Calculated properties

[PBEsol] Mo2NiRh [Cmmm]: lowest optical phonon frequency at Γ (imaginary shown as negative) = 90.16 1/cm, EPC constant λ = 0.542, electronic MFP λ_e (T = 300 K) = 5.840 nm
[r2SCAN] ScAlN2 [I41/amd], -4.5% (110) biaxial strain: lowest optical phonon frequency at Γ (imaginary shown as negative) = -48.42 1/cm
[BEEF-vdW] CrAs2 [P-6m2]: lowest optical phonon frequency at Γ (imaginary shown as negative) = 160.6 1/cm
[PBEsol] TiNbAl [P63/mmc], [11-20], [1-100] shear strain component = +2.4%: lowest optical phonon frequency at Γ (imaginary shown as negative) = 116.1 1/cm